First-principles data

Within r2SCAN, without spin-orbit coupling, averaged at 300 K, over all directions, MgSn2O5 (space group Cmcm) is found to have a mean hole mass of 1.94 mₑ. Within r2SCAN+U, La2TiVO6 (space group P21/c) is found to have a density of 6.32 g/cm³ and an energy above competing phases of -33 meV/atom. Within HSEsol, Zn3TeSe2 (space group Cc) is found to have a computed band gap of 2.17 eV. Ba8Ca8Mo7PoF56 (space group P1) was studied in r2SCAN+U (remark: the magnetic order is undecided), where its largest atomic moment equals 1.73 μB, its magnetisation equals 0.21 T and its lead of parallel spins over the best other order equals 0.0 meV per magnetic atom.